Calculated properties

According to DFT (r2SCAN), orthorhombic titanium gallium boride Ti3GaB4 (space group Pmmm) has an elastic constant (C11) of 498 GPa, an elastic constant (C12) of 103 GPa, an elastic constant (C13) of 90.9 GPa, an elastic constant (C22) of 347 GPa, an elastic constant (C23) of 136 GPa and an elastic constant (C33) of 355 GPa.
According to DFT (LDA), monoclinic SbO2F (space group Cc) (remark: without LO-TO splitting) has a top optical phonon of 784 cm-1.